Within r2SCAN+D4, ClNTh (#129) is found to have a unit cell volume of 115.9 Å³, a number of formula units Z of 2 and a volume per atom of 19.32 Å³.
Within PBEsol, PtTi (#11) is found to have a unit cell volume of 60.55 Å³ and a number of formula units Z of 2.
PbFCl-type BaFI was studied in PET-MAD-S 1.6 (machine-learned potential), where its unit cell volume (6 atoms) equals 175.5 Å³ and its volume per atom equals 29.25 Å³.
Within r²SCAN, Ca4Nb2O9 (#176) is found to have a unit cell volume (30 atoms) of 415.7 Å³.
Within SevenNet-0 (machine-learned potential), As2CuSn (#122) is found to have a unit cell volume of 400.5 Å³ and a number of atoms in the cell of 16.
Within r2SCAN+SOC, beta-brass (CuZn) is found to have a unit cell volume (Z = 1) of 24.85 Å³.
rock-salt GeTe was studied in r²SCAN, where its unit cell volume (Z = 4) equals 213.1 Å³.
Mn3Al2B2 (Cmmm) was studied in PET-OMat-S (machine-learned potential), where its unit cell volume equals 142.5 Å³, its number of atoms in the cell equals 14 and its volume per atom equals 10.18 Å³.